Simulation summary

When SnPbSr₄S₆ (space group C2/m, #12) is calculated with PET-MAD-S 1.6 (machine-learned potential), the lowest optical phonon at the zone centre (negative if imaginary) is -87.04 cm⁻¹.

When MnSbSe₂I (space group C2/m, #12) (for T = 300 K) is calculated with r2SCAN+rVV10, the median speed (heat carriers along the worst direction) is 1.0 km/s and the median lifetime (heat carriers along the worst direction) is 9.2 ps.

We ran PBEsol on YLaK₂O₄ (space group P2/m, #10) and found that its hole mass (harmonic mean over directions) is 1.151 m_e and its median energy of the optical transitions is 8.640 eV.

When ZrCrO₄ (space group C2/c, #15) is calculated with r2SCAN+U, the largest atomic moment is 1.63 μB, the magnetisation is 0.00 T and the lead of parallel spins over the best other order is -1 meV per magnetic atom.

We ran r2SCAN+U shifted to the HSE06 gap on Zr₂CeF₁₁ (space group Ibam, #72) and found that its onset of direct absorption at 1 per μm is 5.07 eV, its computed onset above band gap is 0.81 eV, its onset of direct absorption at 10 per μm is 9.44 eV, its direct absorption at 589 nm is 0.00 per μm and its efficiency of an ideal solar cell 0.5 μm thick by direct absorption is 0.0 %.

We ran r2SCAN on Ta2Pd4Pt (space group C2/m) and found that its plasma frequency is 3.50 eV, its rms Fermi velocity is 3.87 ×10⁵ m/s, its resistivity times mean free path is 17.3 ×10⁻¹⁶ Ω m², its lowest plasma frequency is 2.69 eV, its highest plasma frequency is 4.13 eV and its resistivity times mean free path along best axis is 11.9 ×10⁻¹⁶ Ω m².

We ran r2SCAN+rVV10 on Rb3Nd2PmS6 (space group C2/m) and found that its distance to the next valence band is 0.00 eV.

We ran r2SCAN on Al₂Co₁₅Pr₂ (space group R3̄m, #166) and found that its states at the Fermi level is 0.67 per eV per atom.

When Li₂RbIBr₂ (space group P2₁/m, #11) is calculated with r2SCAN+rVV10, the electron effective mass is 0.38 m_e.

We ran r2SCAN with HSE06 band edges on a crystalline Nb₃TaN₄ electrode on a-HfO₂, with 4.5 O/nm² at the interface (remark: a learned potential made the glass; doubtful) and found that its hole barrier is 3.299 eV.

We ran r2SCAN with HSE06 band edges on an Al substitutional on Si (Al_Si) in Ca₅Si₂N₆ (space group C2/m, #12) (4i Wyckoff site with reduced coordinates (0.33, 0, 0.43)) (remark: further charges may be stable) and found that its zero phonon line (electron capture at charge 0) is 3.17 eV, its relaxation energy (electron capture at charge 0) is 0.55 eV, its mean phonon energy (electron capture at charge 0) is 60 meV, its lower bound on the Huang Rhys factor (electron capture at charge 0) is 9.1, its classical barrier to nonradiative capture (electron capture at charge 0) is 3.13 eV and its emission peak if radiative (electron capture at charge 0) is 2.62 eV.

We ran PET-OMAD-S (machine-learned potential) on PdPt₅Ta₄ (space group P4/mmm, #123) (+4.5% uniaxial deformation along [100], cell otherwise fixed) and found that its energy relative to the unstrained cell is 31.66 meV/atom and its uniaxial stress, positive in tension is 13.01 GPa.

When a vacant O site (Va_O) in HfCaSiO₅ (space group C2/c, #15) (Wyck. 4e, frac. coords [0, 0.09, 0.25]) is calculated with HSE06 (remark: further charges may be stable), the transition level above valence band (-1/-2) is 6.20 eV and the transition level below conduction band (-1/-2) is 0.51 eV.

When AuPtRhHf (space group I4̄m2, #119) is calculated with r2SCAN, the formation energy is -0.81 eV/atom.

We ran r2SCAN on GaIr₂Mg₂ (space group P4/mbm, #127) and found that its quadrupole coupling size (Ga) is 77.2 MHz and its highest NQR line (Ga) is 38.6 MHz.

We ran r2SCAN+rVV10 on Al₃Bi₅Br₁₂ (space group R3̄c, #167) and found that its computed band gap is 1.83 eV.

When La₂NSeF (space group C2/m, #12) (for T = 300 K) is calculated with r2SCAN, the median free path (heat carriers) is 22 nm, the median speed (heat carriers) is 2.0 km/s and the median lifetime (heat carriers) is 10 ps.

When a Dy substitutional on Mg (Dy_Mg) in MoMg₃N₄ (space group Pmn2₁, #31) (Wyckoff position 2a at (0, 0.16, 0), chemical potentials set by the host's decomposition phases) is calculated with r2SCAN with HSE06 band edges (remark: further charges may be stable), the formation energy with Fermi level in mid gap is 0.56 eV.

We ran r2SCAN+rVV10 on Y₃SbSe₂ (space group P3̄m1, #164) and found that its plasma frequency is 4.18 eV, its rms Fermi velocity is 6.39 ×10⁵ m/s, its resistivity times mean free path is 19.2 ×10⁻¹⁶ Ω m², its lowest plasma frequency is 3.72 eV, its highest plasma frequency is 4.39 eV and its resistivity times mean free path along best axis is 17.3 ×10⁻¹⁶ Ω m².

We ran HSE06 + SOC on n-type carriers in AuRbI₃ (space group C2/m, #12) and found that its Seebeck coefficient at 300 K (doping 1e+18 per cm³) is -469 μV/K, its Seebeck coefficient at 300 K (doping 1e+19 per cm³) is -271 μV/K, its Seebeck coefficient at 300 K (doping 1e+20 per cm³) is -83 μV/K and its Seebeck coefficient at 300 K (doping 1e+21 per cm³) is -21 μV/K.

When InAgGeS₄ (space group I4̄, #82) is calculated with r2SCAN+rVV10, the rms displacement along one axis at 0 K (Ag) is 0.054 Å, the rms displacement along one axis at 0 K (In) is 0.043 Å, the rms displacement along one axis at 0 K (Ge) is 0.044 Å and the rms displacement along one axis at 0 K (S) is 0.056 Å.

When HfGa₂O₅ (space group P1̄, #2) is calculated with r2SCAN, the volume is 11.9 Å³/atom.

When Zn₂AgMg₂ (space group C2/c, #15) is calculated with r2SCAN, the field gradient Vzz (Mg) is 0.37 ×10²¹ V/m², the field gradient's asymmetry (Mg) is 0.75, the quadrupole coupling size (Mg) is 1.78 MHz, the highest NQR line (Mg) is 0.492 MHz, the field gradient Vzz (Ag) is -5.21 ×10²¹ V/m² and the field gradient's asymmetry (Ag) is 0.53.

When a neutral vacant W site (Va_W) (site 1 of 2) in SnW₂TaS₈ (space group P3m1, #156) (36-atom simulation cell) is calculated with r2SCAN+rVV10, the density of states within about 0.4 eV of the Fermi level is 0.228 states/eV per atom.

We ran r2SCAN on Al₅Ti (space group Cmmm, #65) and found that its formation energy is -0.21 eV/atom.

When LaGdP₂O₈ (space group I4̄m2, #119) is calculated with r2SCAN, the formation energy is -3.24 eV/atom.

When Y₄SeS₃ (space group Pm3̄m, #221) is calculated with r2SCAN, the mean Bader basin volume (Y) is 15.5 Å³, the mean Bader basin volume (Se) is 29.5 Å³ and the mean Bader basin volume (S) is 27.6 Å³.

When Ni₁₉Ge₁₂ (space group C2, #5) is calculated with r2SCAN, the shear modulus is 62 GPa and the Young's modulus is 166 GPa.

When the (111) InZnCaSr surface (space group F4̄3m, #216) (top layer Sr, then In) is calculated with r2SCAN, the work function is 2.30 eV.

We ran r2SCAN on GaCo₄Fe (space group C2/m, #12) and found that its states at the Fermi level is 0.68 per eV per atom.

When KAcCu2H6 (space group C2/c) is calculated with r2SCAN, the distance to the next valence band is 0.52 eV.

When the (001) Na₂KP₃O₉ surface (space group P1̄, #2) (top layer O, then 2 O) is calculated with r2SCAN, the surface energy is 0.16 J/m2.